We ran r2SCAN+rVV10 on Cs3TlHg2Br8 (P-3m1) and found that its formation energy relative to the convex hull is 55 meV per atom, its cohesive energy (E_coh) is 2.51 eV per atom, its mass per unit volume is 4.84 g/cm³ and its formation energy per atom including spin-orbit coupling is -1.214 eV per atom.